Compound & Space group & Method & Remark & Result \\
\hline
SrCrHO$_{2}$ & No. 123 & r²SCAN+U+rVV10 & - & cell volume 54.50 Å³; number of formula units Z 1 \\
ordered In$_{0.25}$Ga$_{0.5}$Al$_{0.25}$As & No. 156 & DFT-HSE06 & - & cell volume (8 atoms) 194.1 Å³ \\
MoTiN$_{2}$ & No. 187 & DFT-PBEsol & - & cell volume (Z = 1) 38.04 Å³; volume per atom 9.511 Å³ \\
monoclinic ThBr₂Cl₂ & C2/m & r²SCAN+D4 & - & cell volume 680.4 Å³; number of formula units Z 4 \\
ordered Zn$_{0.5}$Cd$_{0.25}$Hg$_{0.25}$Te & No. 8 & PET-OMat-S (machine-learned potential) & - & cell volume 526.1 Å³; number of atoms in the cell 16; volume per atom 32.88 Å³ \\
KAg$_{2}$PTe$_{4}$ & No. 121 & CAM-B3LYP+SOC & - & cell volume 548.4 Å³; number of atoms in the cell 16 \\
PdNi & No. 59 & SevenNet-0 (machine-learned potential) & - & cell volume 53.13 Å³; number of atoms in the cell 4 \\
GaAl3N2P2 & Pm & DFT-r2SCAN & - & cell volume 119.1 Å³; number of formula units Z 1 \\
Y$_{4}$MgGe$_{4}$ & No. 62 & DFT-r2SCAN & - & cell volume (Z = 4) 817.2 Å³; volume per atom 22.70 Å³ \\
NaNbO3 & Pm-3m & DFT-r2SCAN & - & cell volume 61.46 Å³; number of atoms in the cell 5; volume per atom 12.29 Å³ \\
Pt10NiPd & Cm & DFT-r2SCAN & doubtful & cell volume 363.8 Å³; number of atoms in the cell 24 \\
CaAl$_{2}$C$_{2}$ & No. 164 & DFT-PBEsol & - & cell volume (Z = 1) 64.12 Å³ \\
Hf2Ta2CN2 & Imm2 & DFT-PBEsol & - & cell volume 175.2 Å³; number of atoms in the cell 14; volume per atom 12.51 Å³ \\
Al$_{3}$PAsSb & No. 21 & PET-OMat-S (machine-learned potential) & - & cell volume (Z = 4) 591.1 Å³ \\
ZrMoO4 & P21/c & DFT-r2SCAN & - & cell volume 856.1 Å³; number of atoms in the cell 72; volume per atom 11.89 Å³ \\
Ti$_{2}$Sn & No. 194 & HSE03 & - & cell volume (Z = 2) 107.9 Å³ \\
ordered Zr$_{0.5}$Ti$_{0.5}$Si$_{2}$ & No. 22 & DFT-PBEsol & - & cell volume 361.9 Å³; number of atoms in the cell 24 \\
Ba3Cr4Mn2As6 & I4/mmm & DFT-PBE & - & cell volume 657.9 Å³; number of formula units Z 2 \\
Ti$_{2}$V$_{3}$Pd & No. 166 & DFT-HSE06 & - & cell volume (hexagonal axes, Z = 3) 264.7 Å³ \\
BAlIn$_{2}$Sb$_{2}$As$_{2}$ & No. 38 & DFT-PBEsol & - & cell volume 409.1 Å³; number of atoms in the cell 16 \\
MnVCo$_{6}$In$_{4}$ & No. 12 & SevenNet-0 (machine-learned potential) & - & cell volume (Z = 2) 340.8 Å³; volume per atom 14.20 Å³ \\
SrCuGe$_{2}$ & No. 63 & DFT-r2SCAN & - & cell volume 330.6 Å³; number of atoms in the cell 16 \\
Zr$_{2}$Mn$_{2}$BeSn & No. 63 & DFT-r2SCAN & - & cell volume 415.7 Å³; number of atoms in the cell 24 \\
ZnGeC & No. 2 & DFT-r2SCAN & - & cell volume (72 atoms) 1178 Å³ \\